Simulation summary

- Ba3LaIrO6 (R-3c): r²SCAN bulk-to-shear modulus ratio 2.16, longitudinal sound velocity 4.74 km s⁻¹, S-wave velocity V_S 2.54 km s⁻¹, v_m 2.83 km s⁻¹, θ_D 329 K, minimum lattice thermal conductivity κ_min 0.83 W/(m K)
- AlIn3Zn4Ba2 (No. 115): r²SCAN (remark: metallic, and in good metals electrons carry most of the heat) bulk-to-shear modulus ratio 1.94, longitudinal sound velocity 3.64 km s⁻¹, S-wave velocity V_S 2.01 km s⁻¹, v_m 2.24 km s⁻¹, θ_D 229 K, minimum lattice thermal conductivity κ_min 0.50 W/(m K)
- InFe2Zr2 (No. 65): r²SCAN (remark: metallic, and in good metals electrons carry most of the heat) bulk-to-shear modulus ratio 2.24, longitudinal sound velocity 4.80 km s⁻¹, S-wave velocity V_S 2.54 km s⁻¹, v_m 2.84 km s⁻¹, θ_D 321 K, minimum lattice thermal conductivity κ_min 0.79 W/(m K)
- ZnRh3Mg4 (No. 139): r²SCAN (remark: metallic, and in good metals electrons carry most of the heat) bulk-to-shear modulus ratio 1.94, longitudinal sound velocity 5.34 km s⁻¹, S-wave velocity V_S 2.95 km s⁻¹, v_m 3.29 km s⁻¹, θ_D 396 K, minimum lattice thermal conductivity κ_min 1.0 W/(m K)
- cadmium monosulfide (CdS) (No. 160): r2SCAN+rVV10 bulk-to-shear modulus ratio 3.93, longitudinal sound velocity 4.20 km s⁻¹, S-wave velocity V_S 1.83 km s⁻¹, v_m 2.06 km s⁻¹, θ_D 210 K, minimum lattice thermal conductivity κ_min 0.51 W/(m K) [experiment: CdS (P63mc): longitudinal speed of sound = 4.25 km/s (single crystal, low temperature, resonant Brillouin scattering); CdS (hexagonal, class 6mm, P63mc): transverse speed of sound = 1800 m/s (piezoelectrically stiffened shear mode v4D); CdS (wurtzite, P63mc): Debye temperature = 219 K (0 K)]
- Ru2NbSi (P4/mmm): r²SCAN (remark: metallic, and in good metals electrons carry most of the heat) bulk-to-shear modulus ratio 2.50, longitudinal sound velocity 6.54 km s⁻¹, S-wave velocity V_S 3.34 km s⁻¹, v_m 3.74 km s⁻¹, θ_D 462 K, minimum lattice thermal conductivity κ_min 1.3 W/(m K)
- I (Immm): r2SCAN+rVV10 (remark: metallic, and in good metals electrons carry most of the heat) bulk-to-shear modulus ratio 1.76, longitudinal sound velocity 2.66 km s⁻¹, S-wave velocity V_S 1.51 km s⁻¹, v_m 1.68 km s⁻¹, θ_D 146 K, minimum lattice thermal conductivity κ_min 0.27 W/(m K) [experiment: I (Cmce): Debye temperature = 106 K (calorimetric, heat capacity Debye fit)]
- Er5Pd2In4 (Pbam): r²SCAN (remark: metallic, and in good metals electrons carry most of the heat) bulk-to-shear modulus ratio 1.92, longitudinal sound velocity 3.65 km s⁻¹, S-wave velocity V_S 2.02 km s⁻¹, v_m 2.25 km s⁻¹, θ_D 234 K, minimum lattice thermal conductivity κ_min 0.52 W/(m K)
- RbCuFe(PO4)2 (P21/c): r2SCAN+U bulk-to-shear modulus ratio 1.81, longitudinal sound velocity 6.03 km s⁻¹, S-wave velocity V_S 3.40 km s⁻¹, v_m 3.78 km s⁻¹, θ_D 481 K, minimum lattice thermal conductivity κ_min 1.3 W/(m K)
- Zn2Mn4CN (No. 164): r²SCAN (remark: metallic, and in good metals electrons carry most of the heat) bulk-to-shear modulus ratio 1.27, longitudinal sound velocity 5.90 km s⁻¹, S-wave velocity V_S 3.66 km s⁻¹, v_m 4.03 km s⁻¹, θ_D 531 K, minimum lattice thermal conductivity κ_min 1.4 W/(m K)
- Au2PtMg3La3 (No. 189): r²SCAN (remark: metallic, and in good metals electrons carry most of the heat) bulk-to-shear modulus ratio 3.31, longitudinal sound velocity 3.38 km s⁻¹, S-wave velocity V_S 1.57 km s⁻¹, v_m 1.77 km s⁻¹, θ_D 181 K, minimum lattice thermal conductivity κ_min 0.43 W/(m K)
- Ca4Ag3Au (P4/mmm): r²SCAN (remark: metallic, and in good metals electrons carry most of the heat) bulk-to-shear modulus ratio 2.64, longitudinal sound velocity 3.38 km s⁻¹, S-wave velocity V_S 1.69 km s⁻¹, v_m 1.90 km s⁻¹, θ_D 194 K, minimum lattice thermal conductivity κ_min 0.44 W/(m K)
- Sr3Ni4Ir2 (C2/m): r²SCAN (remark: metallic, and in good metals electrons carry most of the heat) bulk-to-shear modulus ratio 2.26, longitudinal sound velocity 3.86 km s⁻¹, S-wave velocity V_S 2.04 km s⁻¹, v_m 2.28 km s⁻¹, θ_D 250 K, minimum lattice thermal conductivity κ_min 0.60 W/(m K)
- Mo4WSi3 (No. 140): r²SCAN (remark: metallic, and in good metals electrons carry most of the heat) bulk-to-shear modulus ratio 1.96, longitudinal sound velocity 6.80 km s⁻¹, S-wave velocity V_S 3.75 km s⁻¹, v_m 4.18 km s⁻¹, θ_D 513 K, minimum lattice thermal conductivity κ_min 1.4 W/(m K)
- NbCaSbO6 (No. 163): r²SCAN bulk-to-shear modulus ratio 2.12, longitudinal sound velocity 6.02 km s⁻¹, S-wave velocity V_S 3.24 km s⁻¹, v_m 3.62 km s⁻¹, θ_D 454 K, minimum lattice thermal conductivity κ_min 1.2 W/(m K)
- Hf4IrAu (P4/mmm): r²SCAN (remark: metallic, and in good metals electrons carry most of the heat) bulk-to-shear modulus ratio 2.48, longitudinal sound velocity 3.93 km s⁻¹, S-wave velocity V_S 2.01 km s⁻¹, v_m 2.25 km s⁻¹, θ_D 249 K, minimum lattice thermal conductivity κ_min 0.61 W/(m K)